| compound | symmetry | system | functional | remark | result |
|---|---|---|---|---|---|
| hcp Hf | - | Hf vacancy migration, path: the easiest | r2SCAN on a learned potential's paths | - | activation barrier for hopping 1.08 eV |
| thallium manganese titanium selenide (Tl2MnTi2Se6) | C2/m, #12 | - | r2SCAN+rVV10 | - | average volume per atom 25.1 Å³/atom |
| Ag5BrCl5 | C2/m, #12 | - | DFT (r2SCAN) | - | CIELAB lightness 32; a* value -4; CIELAB b* -9; metric chroma C*ab 10 |
| rhombohedral Ga2O3(10-11) on top of BeS(100), coincidence cell 2 | - | - | r2SCAN+rVV10 with HSE06 band edges | - | valence-band edge of the film above that of the substrate -2.90 eV; conduction-band edge of the film above that of the substrate -2.34 eV |
| CoPSe | Pmn2_1, #31 | - | DFT (r2SCAN) | - | shear elastic modulus 111 GPa; Young's modulus 265 GPa |
| monoclinic Dy2O3(100) slab | C2/m, #12 | outermost layer O, subsurface Dy, from the bulk band edges | DFT (r2SCAN) | 4f levels left out | surface ionisation energy 5.61 eV |
| Al2BInP4 | R3m, #160 | - | BLYP | doubtful: it includes the strain energy of another functional's geometry | ΔEf -0.34 eV/atom |
| indium rhodium telluride (InRh2Te3) | P-3m1, #164 | - | DFT (r2SCAN) | - | abs. cross section per particle volume (small sphere in water, 400–700 nm) 16 μm²/μm³; abs. cross section per particle volume (small sphere in water, 700–1350 nm) 6.2 μm²/μm³ |
| NiIr2Pt intermetallic | Pmm2, #25 | - | hybrid DFT (HSE06) | - | theoretical bandgap 0.00 eV |
| manganese iron fluoride (MnFeF4) | Pnc2, #30 | - | r2SCAN+U | - | largest sphere-integrated spin magnetic moment 4.22 μ_B; average spin splitting within 1 eV below the valence band maximum 0.023 eV; splitting between spin-up and spin-down bands averaged over the bottom 1 eV of empty states 0.008 eV; ΔE (lowest non-altermagnetic order minus lowest altermagnetic order) 5.0 meV per magnetic atom |
| Au(001) on HfO2(001) (baddeleyite structure) | - | - | r2SCAN+rVV10 | this method failed a lab check: a work of adhesion's change between two substrates | interfacial work of separation 0.820 J/m2; work of adhesion (capped at twice the metal surface energy) 0.816 J/m2; contact angle 114 ° |
| FRhS | P3m1, #156 | self-localized electron | r2SCAN+rVV10 | no self-trapped carrier was found | trapping energy 0.00 eV |
| HfRh2Au intermetallic | P4/mmm, #123 | - | DFT (r2SCAN) | - | intraband plasma frequency 4.22 eV; √⟨v_F²⟩ 4.05 ×10⁵ m/s; ρ·λ 12.7 ×10⁻¹⁶ Ω m²; lowest plasma frequency ωp 3.88 eV; highest plasma frequency ωp in any direction 4.39 eV; electrical resistivity times electron mean free path (ρ·λ) for transport along the best axis 11.4 ×10⁻¹⁶ Ω m² |
| yttrium nickel ruthenium boride (YNi2RuB) | P4/mmm, #123 | - | DFT (r2SCAN) | - | average volume per atom 13.2 Å³/atom |
| FeAgGa | P4/nmm | - | DFT (r2SCAN) | - | mean Bader charge on iron atoms 0.05 e; mean Bader charge on silver atoms -0.12 e; mean Bader charge on gallium atoms 0.07 e |
| NaMgSnCl6 | P-31c | - | r2SCAN+rVV10 | - | ΔEf -1.70 eV/atom |
| C10H13ClN6O3 | P-1, #2 | - | r2SCAN+rVV10 | - | electron effective mass for density of states calculations 7.5 m_0; effective density of states at the conduction band edge at 300 K 5.2e+20 per cm³; CB1–CB2 separation 0.26 eV; mh* 14 m_0; hole DOS mass mdh 11 m_0; Nv at 300 K 9.5e+20 per cm³ |
| yttrium aluminum tungsten oxide (YAlWO6) | P-31c, #163 | - | DFT (r2SCAN) | - | one-dimensional r.m.s. amplitude of vibration of yttrium atoms at 298 K 0.076 angstrom; one-dimensional r.m.s. amplitude of vibration of aluminum atoms at 298 K 0.068 angstrom; one-dimensional r.m.s. amplitude of vibration of tungsten atoms at 298 K 0.061 angstrom; one-dimensional r.m.s. amplitude of vibration of oxygen atoms at 298 K 0.076 angstrom |
| Se3TeZn4 | P-43m, #215 | point defect H_i, optimal growth conditions for forming the defect | r2SCAN+rVV10 with HSE06 band edges | - | midgap formation energy 1.99 eV |
| Nb2SiTe4 | P2_1/c, #14 | point defect Sb_Te, 4e Wyckoff site, (x, y, z) = (0.44, 0.02, 0.62) | r2SCAN+rVV10 with HSE06 band edges | - | (-/0) CTL above the VBM 0.06 eV; (-/0) CTL below the CBM 0.32 eV |
| La3Ni8Rh intermetallic | R-3m, #166 | - | r2SCAN+SOC | - | Rh orbital moment for magnetization along the c axis 0.004 μ_B; orbital moment of Rh for a-axis magnetisation 0.001 μ_B |
| vanadium nickel silicide (VNiSi) | Pnma, #62 | gap: HSE06, wavelength: 193, period: 40, width: 12, height: 150 | r2SCAN, with independent particles | - | refractive index n of the film at 193 nm 1.89; thin-film extinction coefficient (k) at λ = 193 nm 1.92 |
| barium calcium fluoride (Ba3CaF8) | I4/mmm, #139 | temperature: 300 K | DFT (r2SCAN) | - | intragranular κ_lat along the a axis (grain size 100 nm) 1.7 W/m·K; b-axis lattice thermal conductivity of a single 100 nm grain 1.7 W/m·K; κL ∥ c (within one 100 nm grain) 1.6 W/m·K |
| Pa3Tc2RuSn3 intermetallic | P-62m, #189 | - | DFT (r2SCAN) | - | Fermi velocity vF 1.98 10⁵ m/s |